* HfTi₂Ir₂In₃ intermetallic (space group Amm2, #38): r²SCAN unit cell volume 293.8 Å³, number of atoms in the cell 16
* CsYHgSe3 (space group Cmcm): r2SCAN+rVV10 volume of the conventional unit cell (24 atoms) 741.1 Å³
* Ce₃Pd₃Bi₄ intermetallic (space group I-43d, #220): LDA conventional cell volume (Z = 4) 945.2 Å³
* Nb₂Zn₃Ga₃ intermetallic (space group Pmmm, #47): r²SCAN volume of the unit cell (8 atoms) 121.0 Å³
* Ca₂MnTiO₆ (calcium manganese titanium oxide) (space group P2₁/c, #14): PBE unit cell volume 218.6 Å³, number of formula units Z 2
* Mn₃Fe₃PtCo intermetallic (space group P4mm, #99): PBEsol (remark: doubtful) unit cell volume (Z = 1) 88.52 Å³
* Al2Ga2N3As (space group Cm): PBEsol unit-cell volume (16 atoms) 213.4 Å³
* cubic NiP₂ (space group Pa-3, #205): PBEsol unit cell volume 157.1 Å³, number of formula units Z 4
* Mn2SnS4 (space group Pnma): r²SCAN unit cell volume 602.0 Å³, number of atoms in the cell 28, volume per atom 21.50 Å³
* MgY2O4 (space group I4/mmm): PBEsol unit cell volume 165.0 Å³, number of formula units Z 2
* LiInO₂ (lithium indium oxide) (space group Pna2₁, #33): r2SCAN+rVV10 cell volume 200.6 Å³, number of formula units Z 4
* Pr₇Co₆Al₇ intermetallic (space group P4/mbm, #127): r²SCAN unit cell volume 818.8 Å³, number of atoms in the cell 40
* Si₄P₃H₇ (space group P31m, #157): r²SCAN volume of the unit cell (Z = 1) 315.7 Å³
* C54 TiGe₂ (space group Fddd, #70): MACE-MPA-0 (machine-learned potential) conventional cell volume (Z = 8) 385.1 Å³
* Li₆Sr₂Al intermetallic (space group C2/m, #12): r2SCAN+rVV10 unit cell volume 469.6 Å³, number of atoms in the cell 18, volume per atom 26.09 Å³
* ordered Sn₀.₇₅Ge₀.₂₅ (space group I-42d, #122): rVV10 unit-cell volume 438.8 Å³, number of atoms in the cell 16
* Mg₂RhAl₂In intermetallic (space group C2/m, #12): r2SCAN+SOC volume of the conventional unit cell (Z = 2) 216.6 Å³
* NaTe (sodium telluride) (space group P6₃/mmc, #194): vdW-DF3-opt1 unit cell volume 249.1 Å³, number of atoms in the cell 8
* Ga₄P₃As (space group R-3m, #166): GFN1-xTB (tight binding) volume of the unit cell (hexagonal axes) 451.6 Å³, number of formula units Z 3
* Cu2GaFeTe4 (space group I-4): PBEsol unit cell volume 413.5 Å³, number of formula units Z 2
* FePdNi₂B₂ (iron palladium nickel boride) (space group Fmm2, #42): HSE06 (remark: not the ground state) unit cell volume 234.6 Å³, number of formula units Z 4
* WMoN2 (space group Pmm2): PBE unit cell volume (4 atoms) 41.20 Å³, volume per atom 10.30 Å³
* W4Ir5Zn (space group P4/mmm): r²SCAN unit cell volume 146.4 Å³, number of formula units Z 1
* Ba2Sr2Au4As3P (space group C2): PBEsol (remark: doubtful: it relaxed to a cell whose proportions differ from the given one's by over 8%) unit cell volume 603.8 Å³, number of formula units Z 2